DFT results

crystal, space group, experiment, functional, formation energy from the elements [eV/atom]
orthorhombic BaF2, -, BaF2 (Fm-3m): formation enthalpy = -1207.1 kJ/mol (298 K), r2SCAN, -4.2
CaMn7O12, Im-3, -, r2SCAN+U, -2.2
CuPt-ordered Ga2PAs, R3m, -, SevenNet-0 (machine-learned potential), -0.4
AsNbSi, P4/nmm, -, MS1, -0.6